DFT results

r²SCAN+U gives Ga₂V₄O₉ in C2/c a one-dimensional r.m.s. amplitude of vibration of gallium atoms at 0 K of 0.036 Å, a one-dimensional r.m.s. amplitude of vibration of vanadium atoms at 0 K of 0.037 Å and a one-dimensional r.m.s. amplitude of vibration of oxygen atoms at 0 K of 0.052 Å.

r²SCAN+U gives HTB-ferric fluoride in Cmcm a one-dimensional r.m.s. amplitude of vibration of iron atoms at 0 K of 0.040 Å and a one-dimensional r.m.s. amplitude of vibration of fluorine atoms at 0 K of 0.066 Å.

r2SCAN predicts that Gd₃RuO₇ in Cmc2₁ has a one-dimensional r.m.s. amplitude of vibration of gadolinium atoms at 0 K of 0.032 Å, a one-dimensional r.m.s. amplitude of vibration of ruthenium atoms at 0 K of 0.030 Å and a one-dimensional r.m.s. amplitude of vibration of oxygen atoms at 0 K of 0.058 Å.

r2SCAN predicts that B13N2 in C2/m has a one-dimensional r.m.s. amplitude of vibration of boron atoms at 0 K of 0.051 Å and a one-dimensional r.m.s. amplitude of vibration of nitrogen atoms at 0 K of 0.045 Å.

r2SCAN predicts that CaMg₅S₆ in C2/m has a one-dimensional r.m.s. amplitude of vibration of calcium atoms at 0 K of 0.048 Å, a one-dimensional r.m.s. amplitude of vibration of magnesium atoms at 0 K of 0.060 Å and a one-dimensional r.m.s. amplitude of vibration of sulfur atoms at 0 K of 0.051 Å.

r²SCAN+rVV10 predicts that cubic thallium monoiodide has a one-dimensional r.m.s. amplitude of vibration of thallium atoms at 0 K of 0.052 Å and a one-dimensional r.m.s. amplitude of vibration of iodine atoms at 0 K of 0.051 Å.